{"compound": "MgWRu2", "space_group": "Fm-3m", "method": "r2SCAN+DMFT at 600 K with a fixed double counting", "DMFT magnetic-ion character of the band-edge states (lesser of the two edge values, 0 if there is no gap or a broad band defines it) [%]": 0.00}
{"compound": "Li3Ca2Ni3N3", "space_group": "P-62m", "method": "r2SCAN+DMFT at 600 K", "DMFT magnetic-ion character of the band-edge states (lesser of the two edge values, 0 if there is no gap or a broad band defines it) [%]": 0.00}